{"compound": "perovskite Sc3AlN", "method": "PBEsol", "net moment [μB/formula unit]": 0.00}
{"compound": "orthorhombic TaNi4Pb", "space_group": "Cmcm, #63", "method": "r2SCAN", "magnetic moment per formula unit [μB]": 0.00}
{"compound": "V2S3Te", "space_group": "P3m1", "method": "r2SCAN+rVV10", "remark": "another spin order may be lower", "total magnetic moment [μB/formula unit]": 1.82}
{"compound": "orthorhombic MgMnGa2N4", "space_group": "Pmn21, #31", "method": "r2SCAN", "remark": "the magnetic order is undecided", "total magnetic moment [μB/formula unit]": 3.00}